monoclinic Cu2(PO4)F (space group C2/c, No. 15) | r2SCAN | energy separation to the next valence band of the same spin: 0.00 eV
triclinic AuPuO5 (space group P-1, No. 2) | r2SCAN | energy separation to the next valence band of the same spin: 0.08 eV
triclinic TlMoHCl6 (space group P1, No. 1) | r²SCAN+U+rVV10 | energy separation to the next valence band of the same spin: 0.11 eV
orthorhombic BaLaFeO4 (space group Pnma, No. 62) | r²SCAN+U | energy separation to the next valence band of the same spin: 0.12 eV
orthorhombic Ba2UN3 (space group Cmme, No. 67) | r2SCAN | energy separation to the next valence band of the same spin: 0.34 eV
UO2 (space group Fm-3m) | r²SCAN+U | energy separation to the next valence band of the same spin: 0.19 eV
monoclinic Ca2MnN2 (space group C2/m, No. 12) | r2SCAN | energy separation to the next valence band of the same spin: 0.00 eV
monoclinic RaCoTeO6 (space group C2, No. 5) | r²SCAN+U | energy separation to the next valence band of the same spin: 0.09 eV